Sc2Ag3 (I4/mmm)
functional: GGA-PBEsol
volume of the unit cell (10 atoms): 185.9 Å³
volume per atom: 18.59 Å³

BaPd (P6_3/mmc)
functional: GGA-PBEsol
unit cell volume (4 atoms): 118.5 Å³
volume per atom: 29.63 Å³